* YV6Ge6 in P6/mmm: DFT-r2SCAN volume 15.3 Å³/atom
* MnGa$_{2}$O$_{4}$ in Fd$\bar{3}$m: DFT-HSE06 narrowing of the HSE06 gap on aligning the spins 0.41 eV, HSE06 gap with parallel spins 2.79 eV
* ScRh2In in P4/mmm: DFT-r2SCAN density 9.31 g/cm³, cohesive energy 5.24 eV/atom, states at Fermi level 0.112 per eV per atom
* Na2CaTa2O7 in I4/mmm: DFT-HSE06 volume 13.1 Å³/atom
* RhPoBr in C2/m: r2SCAN+rVV10 calculated band gap 0.60 eV
* MoSTe in R3m, 2D form, 2 layers: r2SCAN+rVV10 cleavage energy 0.54 J/m2
* Mo$_{3}$AlSi$_{5}$ in C2: DFT-r2SCAN formation energy -0.46 eV/atom
* GdCu$_{2}$Si$_{2}$ in I4/mmm: DFT-r2SCAN formation energy -0.61 eV/atom
* AlSbO$_{3}$ in R$\bar{3}$: r2SCAN+D4 exfoliation energy 13.4 meV/Å², depth of a free layer's highest filled level below the vacuum's 5.63 eV, net moment of a free layer 0 μB per nm², calculated excess of a free layer's least direct gap over its band gap 0.45 eV, calculated excess of a free layer's band gap over the crystal's 1.24 eV
* alpha-LiFeO2-type LiInO$_{2}$: SCAN mean electron effective mass 0.30 m_e
* ZnGeN2 in R-3m, +2.4% biaxial strain in the (0001) plane: DFT-PBEsol mean electron effective mass 0.62 m_e
* YGaGe in P3m1: DFT-r2SCAN density 6.08 g/cm³, states at Fermi level 0.127 per eV per atom